Computed values

RhInMgO4 (P4_122), evaluated at temperature T = 600 K; DFT-r2SCAN; lattice thermal conductivity: 10 W/(m K); isotopically pure lattice thermal conductivity: 11 W/(m K); lattice thermal conductivity in 100 nm grains: 5.8 W/(m K); lattice thermal diffusivity: 3.2 mm²/s; isochoric heat capacity: 3.28 MJ/(m³ K); heat capacity weighted anharmonic linewidth percent of frequency: 1.7
CaYCr2O8 (F222); r2SCAN+U; elastic constant (C11): 249 GPa; elastic constant (C12): 70.1 GPa; elastic constant (C13): 68.9 GPa; elastic constant (C22): 135 GPa; elastic constant (C23): 110 GPa; elastic constant (C33): 135 GPa
VMgSiO4 (Pnma); DFT-r2SCAN; shear modulus: 77 GPa; Young's modulus: 194 GPa
Zr2MgSc (P4mm); DFT-r2SCAN; elastic constant (C11): 109 GPa; elastic constant (C12): 31.3 GPa; elastic constant (C13): 59.0 GPa; elastic constant (C33): 82.0 GPa; elastic constant (C44): 53.3 GPa; elastic constant (C66): 15.8 GPa
YbOBr (P4/nmm); r2SCAN+rVV10; net magnetic moment: 0.33 μB per atom
Fe2Ca3O5Cl2 (I4/mmm), (105) slab, terminated by half a plane of Ca over O, from the bulk band edges; r2SCAN+U+rVV10; surface electron affinity: 2.14 eV
AgRuMg2 (P4/mmm); DFT-PBEsol; bulk modulus: 104 GPa
CdSiAsP (Cc); HSE06 + SOC; undoped carriers of each sign (900 K): 5.2e+14 per cm³
Sc6CO2N2 (C2/m); DFT-r2SCAN (remark: metallic, and in good metals electrons carry most of the heat); bulk over shear modulus: 1.38; longitudinal sound speed: 8.81 km/s; transverse sound speed: 5.35 km/s; mean sound speed: 5.91 km/s; Debye temperature: 755 K; minimum lattice thermal conductivity: 2.0 W/(m K)
AgLa5S8 (I-4); DFT-r2SCAN; shear modulus: 28.6 GPa; Young's modulus: 75.4 GPa; Poisson ratio: 0.32; density: 5.28 g/cm³; hydrostatic bulk modulus: 69.0 GPa; universal anisotropy index: 0.56
Al3WTiHf2 (P6mm); DFT-r2SCAN; formation energy: -0.38 eV per atom
CaSeO4 (I41/a), Co on Ca's site; DFT-HSE06 (remark: further charges may be stable); transition level above valence band (+3/+1): 0.03 eV; transition level below conduction band (+3/+1): 5.75 eV; transition level above valence band (+1/0): 0.48 eV; transition level below conduction band (+1/0): 5.30 eV; transition level above valence band (0/-2): 4.40 eV; transition level below conduction band (0/-2): 1.37 eV
galenobismutite (Bi2PbS4); r2SCAN+rVV10; bulk modulus: 34 GPa [lab value: bulk modulus 43.9 GPa (galenobismutite, single crystal, single-crystal X-ray diffraction)]
Ag2Pd6S (Cmmm), (010) slab, slab: large; the study of adsorption in HSE06 (starting from r2SCAN's structures); adsorption energy of H by HSE06: -0.60 eV
Ba2PuO6H (P1); DFT-HSE06; calculated band gap: 3.18 eV
LaYAl2O6 (Pbcm); DFT-r2SCAN; formation energy: -3.60 eV per atom